Simulation summary

Crystal; Symmetry; Functional; Energy of mixing from SrGaAlTe4 and SrGaAlS4 in the P4/nbm structure [meV/atom]
ordered SrGaAlTe0.5S3.5; Cm, no. 8; WC; 19.32